{"formula": "Au2Cu2Sn(100) slab", "sg": "P4/mbm", "case": "3.5 Å film", "xc": "LDA", "remark": "doubtful: it includes the strain energy of another functional's geometry", "surface energy [J/m2]": 1.51}
{"formula": "6H-perovskite Ba3BiRu2O9(010) slab", "case": "half a plane of Ba2Bi2 termination above O", "xc": "r2SCAN", "surface energy [J/m2]": 0.69}
{"formula": "PdGe4O4(331) slab", "sg": "F-43m", "xc": "r2SCAN+rVV10", "surface energy [J/m2]": 0.35}
{"formula": "LaY3C2S2(01-12) slab", "sg": "R-3m", "xc": "r2SCAN", "surface energy [J/m2]": 0.74}
{"formula": "spinel zinc indate(111) slab", "case": "half a plane of In termination above Zn", "xc": "r2SCAN", "surface energy [J/m2]": 1.64}
{"formula": "V4W(10-11) slab", "sg": "R-3m", "case": "10.6 Å film", "xc": "r2SCAN+SOC", "surface energy [J/m2]": 3.00}
{"formula": "Hf2Ir6H", "sg": "Fm-3m", "case": "(111) surface", "xc": "r2SCAN", "surface energy [J/m2]": 2.20}
{"formula": "PbS2 (lead(IV) sulfide)", "sg": "Fd-3m", "case": "(111) surface", "xc": "r2SCAN", "remark": "may be polar", "surface energy [J/m2]": 0.39}
{"formula": "bcc chromium metal(110) slab", "xc": "r2SCAN", "surface energy [J/m2]": 2.79, "expt.": "Cr (bcc, Im-3m): mean surface energy 2.2 J/m²"}
{"formula": "ScCuSb", "sg": "P-6m2", "case": "(10-14) surface", "xc": "r2SCAN", "remark": "perhaps lowered by a distortion", "surface energy [J/m2]": 1.09}
{"formula": "Pb2CdSe2Te", "sg": "P-3m1", "case": "(11-20) surface, 8.6 Å film", "xc": "WC", "remark": "doubtful: it includes the strain energy of another functional's geometry", "surface energy [J/m2]": 0.31}
{"formula": "Sr6Hf4Ti5O24(110) slab", "sg": "Cm", "xc": "r2SCAN", "surface energy [J/m2]": 1.17}
{"formula": "Sc4Pt7Ga6(111) slab", "sg": "Im-3m", "xc": "r2SCAN", "surface energy [J/m2]": 1.56}
{"formula": "β-CsBiS2(10-2) slab", "xc": "r2SCAN", "surface energy [J/m2]": 0.22}
{"formula": "Na2InGaSn4(110) slab", "sg": "P2_1", "xc": "r2SCAN+rVV10", "remark": "may be polar", "surface energy [J/m2]": 0.68}
{"formula": "NaAgIn2Te4(100) slab", "sg": "I-42m", "case": "6.4 Å film", "xc": "r2SCAN", "surface energy [J/m2]": 0.51}